When TaCl4 (C2/m) is calculated with r²SCAN with spin–orbit coupling, the SOC-induced valence-band spin splitting is 0.00 meV, the linear-in-k valence-band spin-splitting parameter is 0.00 eV Å, the magnitude of the conduction-band spin splitting is 0.00 meV and the spin-splitting parameter α of the conduction band is 0.00 eV Å. When HgIrBr6 (#12) is calculated with r²SCAN+rVV10, the closest Ir–Br contact distance is 2.45 Å and the closest Hg–Br contact distance is 2.72 Å. We ran r²SCAN on Ba2PdPaO6 (P4/mmm) and found that its density of states at the Fermi energy including spin-orbit interaction is 0.08 per eV per atom. When Nb(100) covered by SiO2(001) [P41212] is calculated with r²SCAN+rVV10 (remark: carriers leaked into the film; an idealized interface; this method failed its lab check), the relaxed-ion inverse interface capacitance is -2.2 m²/F and the extra SiO₂-equivalent thickness with electronic and lattice screening is -0.8 Å. We ran r²SCAN+U on CuMgCoO4 (#74) and found that its net magnetization is 0.0 μ_B/atom. When KLaSn2O6 (#123) is calculated with PBEsol, the atomic volume is 13 A^3/atom. We ran r²SCAN on Nb2Cr4Si5 (#72) and found that its intraband plasma frequency is 1.54 eV, its root mean square (RMS) electron velocity on the Fermi surface is 1.53 ×10⁵ m/s, its ρλ is 34.1 ×10⁻¹⁶ Ω m², its smallest intraband plasma frequency is 1.11 eV, its max. plasma freq. is 1.91 eV and its product of bulk resistivity and mean free path (ρ0λ) along the optimal axis is 22.4 ×10⁻¹⁶ Ω m². When an Al-on-Zn substitution in NaZnP (#129) (in the growth limit that most favours this defect) is calculated with r²SCAN with HSE06 band edges, the midgap formation energy is 0.31 eV.